Computed values

Compound	Symmetry	Functional	Result
Ca₃In₂O₆	#26	r2SCAN	unit-cell volume (Z = 4) 583.4 Å³
B₂NP	#160	MACE-MPA-0 (machine-learned potential)	unit cell volume (hexagonal axes) 107.9 Å³; number of formula units Z 3; volume per atom 8.991 Å³